First-principles data

At the r2SCAN+U level, NiSeO2 in P1 shows a ⟨V$_{Bader}$⟩(Ni) of 10.9 Å3, a ⟨V$_{Bader}$⟩(Se) of 19.5 Å3 and a ⟨V$_{Bader}$⟩(O) of 13.7 Å3.

At the r2SCAN+rVV10 shifted to the HSE06 gap level, Cl$_6$Li$_2$SbTl in No. 148 shows an ordinary refractive index at 589 nm of 2.02 and a n$_c$(589 nm) of 2.04.